- tetragonal SrYTe2 (P4/mmm): r2SCAN+rVV10 density of states at the Fermi level with spin-orbit coupling 0.36 per eV per atom
- rhombohedral CuTe3 (R-3m): r2SCAN+rVV10 density of states at the Fermi level with spin-orbit coupling 0.52 per eV per atom
- orthorhombic Ba2CrThTe7 (Pnma): r2SCAN+rVV10 density of states at the Fermi level with spin-orbit coupling 0.10 per eV per atom
- monoclinic CuHgZrI6 (Cm): r2SCAN+rVV10 density of states at the Fermi level with spin-orbit coupling 0.16 per eV per atom
- orthorhombic MgZrZnSn (Pmmm): DFT (r2SCAN) density of states at the Fermi level with spin-orbit coupling 0.29 per eV per atom
- tetragonal RuRh2Pt (I4/mmm): DFT (r2SCAN) density of states at the Fermi level with spin-orbit coupling 1.04 per eV per atom, cohesive energy E_c including the spin-orbit interaction 5.45 eV/atom
- hexagonal Zr3NiRhAuZn3 (P-6): DFT (r2SCAN) density of states at the Fermi level with spin-orbit coupling 0.54 per eV per atom
- CuAu6In3 (R-3): DFT (r2SCAN) density of states at the Fermi level with spin-orbit coupling 0.31 per eV per atom